When C9H10N3O9Sm (P-1, triclinic) is calculated with r²SCAN+rVV10 shifted to the HSE06 gap (remark: 4f levels left out), the direct-transition absorption onset at α = 1 × 10⁴ cm⁻¹ is 4.31 eV, the theoretical absorption onset energy minus bandgap is 0.03 eV, the direct-transition absorption onset at α = 10 × 10⁴ cm⁻¹ is 4.34 eV, the linear absorption coefficient (direct transitions, 589 nm) is 0.00 per μm and the ideal solar conversion efficiency of a 0.5 micron thick PV cell without phonon-assisted absorption is 0.0 %. When Na4ThW4O16 (I41/a, tetragonal) is calculated with r²SCAN shifted to the HSE06 gap, the direct-transition absorption onset at α = 1 × 10⁴ cm⁻¹ is 6.31 eV, the theoretical absorption onset energy minus bandgap is 0.10 eV, the direct-transition absorption onset at α = 10 × 10⁴ cm⁻¹ is 6.50 eV, the linear absorption coefficient (direct transitions, 589 nm) is 0.00 per μm and the ideal solar conversion efficiency of a 0.5 micron thick PV cell without phonon-assisted absorption is 0.0 %. When YbAgF4 (I4/mcm) is calculated with r²SCAN shifted to the HSE06 gap, the direct-transition absorption onset at α = 1 × 10⁴ cm⁻¹ is 3.79 eV, the theoretical absorption onset energy minus bandgap is 0.00 eV, the direct-transition absorption onset at α = 10 × 10⁴ cm⁻¹ is 3.79 eV, the linear absorption coefficient (direct transitions, 589 nm) is 0.00 per μm and the ideal solar conversion efficiency of a 0.5 micron thick PV cell without phonon-assisted absorption is 0.3 %. When KSi2O3N (P6322) is calculated with r²SCAN shifted to the HSE06 gap, the direct-transition absorption onset at α = 1 × 10⁴ cm⁻¹ is 5.94 eV, the theoretical absorption onset energy minus bandgap is 0.36 eV, the direct-transition absorption onset at α = 10 × 10⁴ cm⁻¹ is 7.80 eV, the linear absorption coefficient (direct transitions, 589 nm) is 0.00 per μm and the ideal solar conversion efficiency of a 0.5 micron thick PV cell without phonon-assisted absorption is 0.0 %. When C14H10F3NO (P-1, triclinic) is calculated with r²SCAN+rVV10 shifted to the HSE06 gap, the direct-transition absorption onset at α = 1 × 10⁴ cm⁻¹ is 3.95 eV, the theoretical absorption onset energy minus bandgap is 0.10 eV, the direct-transition absorption onset at α = 10 × 10⁴ cm⁻¹ is 3.96 eV, the linear absorption coefficient (direct transitions, 589 nm) is 0.00 per μm and the ideal solar conversion efficiency of a 0.5 micron thick PV cell without phonon-assisted absorption is 0.0 %. We ran r²SCAN shifted to the HSE06 gap on Hf2V2O8(SO4) (Cc, monoclinic) and found that its direct-transition absorption onset at α = 1 × 10⁴ cm⁻¹ is 4.80 eV, its theoretical absorption onset energy minus bandgap is 0.21 eV, its direct-transition absorption onset at α = 10 × 10⁴ cm⁻¹ is 4.96 eV, its linear absorption coefficient (direct transitions, 589 nm) is 0.00 per μm and its ideal solar conversion efficiency of a 0.5 micron thick PV cell without phonon-assisted absorption is 0.0 %. We ran r²SCAN+rVV10 shifted to the HSE06 gap on (NH4)(N3O4) (P21/c) and found that its direct-transition absorption onset at α = 1 × 10⁴ cm⁻¹ is 4.36 eV, its theoretical absorption onset energy minus bandgap is 0.11 eV, its direct-transition absorption onset at α = 10 × 10⁴ cm⁻¹ is 4.43 eV, its linear absorption coefficient (direct transitions, 589 nm) is 0.00 per μm and its ideal solar conversion efficiency of a 0.5 micron thick PV cell without phonon-assisted absorption is 0.0 %. When CsAtO3 (R3m, rhombohedral) is calculated with r²SCAN shifted to the HSE06 gap, the direct-transition absorption onset at α = 1 × 10⁴ cm⁻¹ is 3.24 eV, the theoretical absorption onset energy minus bandgap is 0.01 eV, the direct-transition absorption onset at α = 10 × 10⁴ cm⁻¹ is 3.80 eV, the linear absorption coefficient (direct transitions, 589 nm) is 0.00 per μm and the ideal solar conversion efficiency of a 0.5 micron thick PV cell without phonon-assisted absorption is 2.6 %. We ran r²SCAN+rVV10 shifted to the HSE06 gap on C7H16ClNO4 (P21, monoclinic) and found that its direct-transition absorption onset at α = 1 × 10⁴ cm⁻¹ is 7.41 eV, its theoretical absorption onset energy minus bandgap is 0.16 eV, its direct-transition absorption onset at α = 10 × 10⁴ cm⁻¹ is 8.03 eV, its linear absorption coefficient (direct transitions, 589 nm) is 0.00 per μm and its ideal solar conversion efficiency of a 0.5 micron thick PV cell without phonon-assisted absorption is 0.0 %. When Ni3Fe4(PO4)6 (P-1, triclinic) is calculated with r²SCAN+U shifted to the HSE06 gap, the direct-transition absorption onset at α = 1 × 10⁴ cm⁻¹ is 3.65 eV, the theoretical absorption onset energy minus bandgap is 0.14 eV, the direct-transition absorption onset at α = 10 × 10⁴ cm⁻¹ is 3.94 eV, the linear absorption coefficient (direct transitions, 589 nm) is 0.00 per μm and the ideal solar conversion efficiency of a 0.5 micron thick PV cell without phonon-assisted absorption is 0.8 %. We ran r²SCAN+rVV10 shifted to the HSE06 gap on K2H4TeO6 (C2/c, monoclinic) and found that its direct-transition absorption onset at α = 1 × 10⁴ cm⁻¹ is 5.24 eV, its theoretical absorption onset energy minus bandgap is 0.37 eV, its direct-transition absorption onset at α = 10 × 10⁴ cm⁻¹ is 6.23 eV, its linear absorption coefficient (direct transitions, 589 nm) is 0.00 per μm and its ideal solar conversion efficiency of a 0.5 micron thick PV cell without phonon-assisted absorption is 0.0 %. We ran r²SCAN shifted to the HSE06 gap on K3TlNp2O9 (P-3m1) and found that its direct-transition absorption onset at α = 1 × 10⁴ cm⁻¹ is 3.94 eV, its theoretical absorption onset energy minus bandgap is 1.05 eV, its direct-transition absorption onset at α = 10 × 10⁴ cm⁻¹ is 4.23 eV, its linear absorption coefficient (direct transitions, 589 nm) is 0.00 per μm and its ideal solar conversion efficiency of a 0.5 micron thick PV cell without phonon-assisted absorption is 0.1 %. When CsRb2Ga3F12 (R-3m) is calculated with r²SCAN shifted to the HSE06 gap, the direct-transition absorption onset at α = 1 × 10⁴ cm⁻¹ is 7.67 eV, the theoretical absorption onset energy minus bandgap is 0.08 eV, the direct-transition absorption onset at α = 10 × 10⁴ cm⁻¹ is 8.82 eV, the linear absorption coefficient (direct transitions, 589 nm) is 0.00 per μm and the ideal solar conversion efficiency of a 0.5 micron thick PV cell without phonon-assisted absorption is 0.0 %. When Cs2K3PuO6 (C2/m, monoclinic) is calculated with r²SCAN shifted to the HSE06 gap, the direct-transition absorption onset at α = 1 × 10⁴ cm⁻¹ is 3.54 eV, the theoretical absorption onset energy minus bandgap is 0.09 eV, the direct-transition absorption onset at α = 10 × 10⁴ cm⁻¹ is 3.61 eV, the linear absorption coefficient (direct transitions, 589 nm) is 0.00 per μm and the ideal solar conversion efficiency of a 0.5 micron thick PV cell without phonon-assisted absorption is 1.1 %. When MgMnGe2O6 (C2/c, monoclinic) is calculated with r²SCAN+U shifted to the HSE06 gap, the direct-transition absorption onset at α = 1 × 10⁴ cm⁻¹ is 3.68 eV, the theoretical absorption onset energy minus bandgap is 0.90 eV, the direct-transition absorption onset at α = 10 × 10⁴ cm⁻¹ is 5.22 eV, the linear absorption coefficient (direct transitions, 589 nm) is 0.00 per μm and the ideal solar conversion efficiency of a 0.5 micron thick PV cell without phonon-assisted absorption is 1.3 %. We ran r²SCAN+U shifted to the HSE06 gap on KBaMoF6 (P-31c, trigonal) and found that its direct-transition absorption onset at α = 1 × 10⁴ cm⁻¹ is 6.09 eV, its theoretical absorption onset energy minus bandgap is 1.96 eV, its direct-transition absorption onset at α = 10 × 10⁴ cm⁻¹ is 8.08 eV, its linear absorption coefficient (direct transitions, 589 nm) is 0.00 per μm and its ideal solar conversion efficiency of a 0.5 micron thick PV cell without phonon-assisted absorption is 0.0 %. We ran r²SCAN shifted to the HSE06 gap on Li2SrThF8 (I-4) and found that its direct-transition absorption onset at α = 1 × 10⁴ cm⁻¹ is 9.75 eV, its theoretical absorption onset energy minus bandgap is 0.01 eV, its direct-transition absorption onset at α = 10 × 10⁴ cm⁻¹ is 9.86 eV, its linear absorption coefficient (direct transitions, 589 nm) is 0.00 per μm and its ideal solar conversion efficiency of a 0.5 micron thick PV cell without phonon-assisted absorption is 0.0 %. When K2NaBrF2 (P4/mmm, tetragonal) is calculated with r²SCAN shifted to the HSE06 gap, the direct-transition absorption onset at α = 1 × 10⁴ cm⁻¹ is 6.06 eV, the theoretical absorption onset energy minus bandgap is 0.07 eV, the direct-transition absorption onset at α = 10 × 10⁴ cm⁻¹ is 6.73 eV, the linear absorption coefficient (direct transitions, 589 nm) is 0.00 per μm and the ideal solar conversion efficiency of a 0.5 micron thick PV cell without phonon-assisted absorption is 0.0 %. When C9H13F6N2O2PRu (P1, triclinic) is calculated with r²SCAN+rVV10 shifted to the HSE06 gap, the direct-transition absorption onset at α = 1 × 10⁴ cm⁻¹ is 4.57 eV, the theoretical absorption onset energy minus bandgap is 0.02 eV, the direct-transition absorption onset at α = 10 × 10⁴ cm⁻¹ is 5.79 eV, the linear absorption coefficient (direct transitions, 589 nm) is 0.00 per μm and the ideal solar conversion efficiency of a 0.5 micron thick PV cell without phonon-assisted absorption is 0.0 %. We ran r²SCAN+rVV10 shifted to the HSE06 gap on TbErCl6 (C2, monoclinic) (remark: 4f levels left out) and found that its direct-transition absorption onset at α = 1 × 10⁴ cm⁻¹ is 6.33 eV, its theoretical absorption onset energy minus bandgap is 0.35 eV, its direct-transition absorption onset at α = 10 × 10⁴ cm⁻¹ is 6.53 eV, its linear absorption coefficient (direct transitions, 589 nm) is 0.00 per μm and its ideal solar conversion efficiency of a 0.5 micron thick PV cell without phonon-assisted absorption is 0.0 %. We ran r²SCAN shifted to the HSE06 gap on monoclinic rubidium dihydrogen phosphate (P21/c, monoclinic) and found that its direct-transition absorption onset at α = 1 × 10⁴ cm⁻¹ is 8.33 eV, its theoretical absorption onset energy minus bandgap is 1.20 eV, its direct-transition absorption onset at α = 10 × 10⁴ cm⁻¹ is 9.06 eV, its linear absorption coefficient (direct transitions, 589 nm) is 0.00 per μm and its ideal solar conversion efficiency of a 0.5 micron thick PV cell without phonon-assisted absorption is 0.0 %. When Rb2SiS3 (C2/m, monoclinic) is calculated with r²SCAN+rVV10 shifted to the HSE06 gap, the direct-transition absorption onset at α = 1 × 10⁴ cm⁻¹ is 4.52 eV, the theoretical absorption onset energy minus bandgap is 0.61 eV, the direct-transition absorption onset at α = 10 × 10⁴ cm⁻¹ is 4.97 eV, the linear absorption coefficient (direct transitions, 589 nm) is 0.00 per μm and the ideal solar conversion efficiency of a 0.5 micron thick PV cell without phonon-assisted absorption is 0.0 %. We ran r²SCAN shifted to the HSE06 gap on Ra2ScO3Cl (P4/nmm, tetragonal) and found that its direct-transition absorption onset at α = 1 × 10⁴ cm⁻¹ is 5.67 eV, its theoretical absorption onset energy minus bandgap is 0.66 eV, its direct-transition absorption onset at α = 10 × 10⁴ cm⁻¹ is 5.99 eV, its linear absorption coefficient (direct transitions, 589 nm) is 0.00 per μm and its ideal solar conversion efficiency of a 0.5 micron thick PV cell without phonon-assisted absorption is 0.0 %. We ran r²SCAN+U shifted to the HSE06 gap on Zn3V4(PO4)6 (P-1) and found that its direct-transition absorption onset at α = 1 × 10⁴ cm⁻¹ is 3.29 eV, its theoretical absorption onset energy minus bandgap is 0.01 eV, its direct-transition absorption onset at α = 10 × 10⁴ cm⁻¹ is 4.89 eV, its linear absorption coefficient (direct transitions, 589 nm) is 0.00 per μm and its ideal solar conversion efficiency of a 0.5 micron thick PV cell without phonon-assisted absorption is 1.5 %. When C8H12N2S2Zn2 (Cmc21) is calculated with r²SCAN+rVV10 shifted to the HSE06 gap, the direct-transition absorption onset at α = 1 × 10⁴ cm⁻¹ is 4.43 eV, the theoretical absorption onset energy minus bandgap is 0.13 eV, the direct-transition absorption onset at α = 10 × 10⁴ cm⁻¹ is 4.87 eV, the linear absorption coefficient (direct transitions, 589 nm) is 0.00 per μm and the ideal solar conversion efficiency of a 0.5 micron thick PV cell without phonon-assisted absorption is 0.0 %. When Fr3Co2F7 (I4/mmm, tetragonal) is calculated with r²SCAN+U shifted to the HSE06 gap, the direct-transition absorption onset at α = 1 × 10⁴ cm⁻¹ is 6.10 eV, the theoretical absorption onset energy minus bandgap is 0.95 eV, the direct-transition absorption onset at α = 10 × 10⁴ cm⁻¹ is 7.01 eV, the linear absorption coefficient (direct transitions, 589 nm) is 0.00 per μm and the ideal solar conversion efficiency of a 0.5 micron thick PV cell without phonon-assisted absorption is 0.0 %. When KNaBeBr4 (P21/m) is calculated with r²SCAN+rVV10 shifted to the HSE06 gap, the direct-transition absorption onset at α = 1 × 10⁴ cm⁻¹ is 5.77 eV, the theoretical absorption onset energy minus bandgap is 0.15 eV, the direct-transition absorption onset at α = 10 × 10⁴ cm⁻¹ is 6.75 eV, the linear absorption coefficient (direct transitions, 589 nm) is 0.00 per μm and the ideal solar conversion efficiency of a 0.5 micron thick PV cell without phonon-assisted absorption is 0.0 %. We ran r²SCAN shifted to the HSE06 gap on PbBiF5 (P1, triclinic) and found that its direct-transition absorption onset at α = 1 × 10⁴ cm⁻¹ is 5.97 eV, its theoretical absorption onset energy minus bandgap is 0.23 eV, its direct-transition absorption onset at α = 10 × 10⁴ cm⁻¹ is 6.39 eV, its linear absorption coefficient (direct transitions, 589 nm) is 0.00 per μm and its ideal solar conversion efficiency of a 0.5 micron thick PV cell without phonon-assisted absorption is 0.0 %. We ran r²SCAN shifted to the HSE06 gap on Tl2PaNpO6 (I4/mmm, tetragonal) and found that its direct-transition absorption onset at α = 1 × 10⁴ cm⁻¹ is 3.16 eV, its theoretical absorption onset energy minus bandgap is 0.07 eV, its direct-transition absorption onset at α = 10 × 10⁴ cm⁻¹ is 5.06 eV, its linear absorption coefficient (direct transitions, 589 nm) is 0.00 per μm and its ideal solar conversion efficiency of a 0.5 micron thick PV cell without phonon-assisted absorption is 2.5 %. We ran r²SCAN+U+rVV10 shifted to the HSE06 gap on MnGa2Br2Cl6 (C2/m, monoclinic) and found that its direct-transition absorption onset at α = 1 × 10⁴ cm⁻¹ is 4.91 eV, its theoretical absorption onset energy minus bandgap is 0.15 eV, its direct-transition absorption onset at α = 10 × 10⁴ cm⁻¹ is 5.69 eV, its linear absorption coefficient (direct transitions, 589 nm) is 0.00 per μm and its ideal solar conversion efficiency of a 0.5 micron thick PV cell without phonon-assisted absorption is 0.0 %. When RbTl2ClF2 (P21/m, monoclinic) is calculated with r²SCAN+rVV10 shifted to the HSE06 gap, the direct-transition absorption onset at α = 1 × 10⁴ cm⁻¹ is 4.17 eV, the theoretical absorption onset energy minus bandgap is 0.39 eV, the direct-transition absorption onset at α = 10 × 10⁴ cm⁻¹ is 4.22 eV, the linear absorption coefficient (direct transitions, 589 nm) is 0.00 per μm and the ideal solar conversion efficiency of a 0.5 micron thick PV cell without phonon-assisted absorption is 0.0 %. We ran r²SCAN+U shifted to the HSE06 gap on Ca3Fe3SbSi2O14 (P321) and found that its direct-transition absorption onset at α = 1 × 10⁴ cm⁻¹ is 4.29 eV, its theoretical absorption onset energy minus bandgap is 0.22 eV, its direct-transition absorption onset at α = 10 × 10⁴ cm⁻¹ is 4.72 eV, its linear absorption coefficient (direct transitions, 589 nm) is 0.00 per μm and its ideal solar conversion efficiency of a 0.5 micron thick PV cell without phonon-assisted absorption is 0.0 %.